DFT results

[WC] BaMgZn2 (Fm-3m, no. 225): volume of the unit cell = 392.7 Å³, number of atoms in the cell = 16
[HSE06] A15 Mo3Ir: unit cell volume = 120.7 Å³, number of atoms in the cell = 8
[rSCAN] ScYInGa (P4mm): cell volume V = 89.98 Å³, number of formula units Z = 1
[r2SCAN] HfTiIr6 (Fm-3m, no. 225): unit cell volume (32 atoms) = 473.9 Å³
[HSE06] Tl2ZrBr6 (C2/m, no. 12): volume of the conventional unit cell (Z = 2) = 638.9 Å³
[HSE06] PdGe (P213, no. 198): conventional cell volume = 125.0 Å³, number of formula units Z = 4
[RPBE] alpha-Bi2Mo3O12 (remark: it relaxed far from the starting structure): unit-cell volume (68 atoms) = 1299 Å³
[rev-vdW-DF2] NbMoS4 (P-6m2, no. 187): cell volume (Z = 1) = 112.7 Å³
[r2SCAN+U+rVV10] K3Cr2Cl7 (I4/mmm, no. 139): conventional cell volume (24 atoms) = 605.5 Å³
[r2SCAN] Ba2CoNbO6 (Fm-3m, no. 225): unit cell volume = 503.0 Å³, number of atoms in the cell = 40
[PBEsol] TiMnFeAl (F-43m): unit cell volume = 196.7 Å³, number of formula units Z = 4
[r2SCANh] Ca2P3Cl (C2/c): volume of the conventional unit cell = 635.3 Å³, number of atoms in the cell = 24
[EAM (force field)] Fe2Co2Ni (Imm2, no. 44): volume of the conventional unit cell = 112.8 Å³, number of atoms in the cell = 10
[PBE] BaSrZr2O6 (Imm2): cell volume = 294.2 Å³, number of atoms in the cell = 20, volume per atom = 14.71 Å³
[AM05] rock-salt NbC (Fm-3m, no. 225): unit cell volume (Z = 4) = 88.05 Å³
[PBEsol] Li2HgSiS3Te (Cm, no. 8): cell volume = 356.2 Å³, number of formula units Z = 2
[PBEsol] Ru2PO5 (I41/amd, no. 141): cell volume V (32 atoms) = 360.0 Å³
[r2SCAN] ScZr2AuN (P4/mmm, no. 123): cell volume = 86.25 Å³, number of formula units Z = 1
[r2SCAN] CaHfTaIr2 (I-4m2, no. 119): unit cell volume (Z = 2) = 211.8 Å³, volume per atom = 21.18 Å³
[PBEsol] AlYAu2 (Fm-3m, no. 225): unit cell volume (16 atoms) = 305.3 Å³
[r2SCAN+rVV10] CH4I (Ama2, no. 40): cell volume (Z = 4) = 312.0 Å³, volume per atom = 13.00 Å³
[PBEsol] ZnTe (F-43m, no. 216): cell volume (Z = 4) = 223.4 Å³
[PBEsol] Mg2Sc2Pd3Pt9 (Fmm2, no. 42): volume of the unit cell = 970.4 Å³, number of formula units Z = 4
[HSE06] NiPdZn10 (Imm2, no. 44): cell volume = 336.7 Å³, number of formula units Z = 2